Compound	Symmetry	Method	Result
BiTlRb₂O₄	I-4, #82	DFT-r2SCAN	⟨V_Bader⟩(Rb) 26.8 Å^3; ⟨V_Bader⟩(Tl) 21.8 Å^3; ⟨V_Bader⟩(Bi) 23.1 Å^3; ⟨V_Bader⟩(O) 18.5 Å^3
Sn₃Mn₂O₈	C2/m, #12	r2SCAN+U	⟨V_Bader⟩(Mn) 11.9 Å^3; ⟨V_Bader⟩(Sn) 10.1 Å^3; ⟨V_Bader⟩(O) 14.4 Å^3
Ir₃YbB₂	P6/mmm, #191	DFT-r2SCAN	⟨V_Bader⟩(Yb) 14.1 Å^3; ⟨V_Bader⟩(Ir) 17.4 Å^3; ⟨V_Bader⟩(B) 6.6 Å^3
Ni3Ge4	C2/m	DFT-r2SCAN	⟨V_Bader⟩(Ni) 11.8 Å^3; ⟨V_Bader⟩(Ge) 15.7 Å^3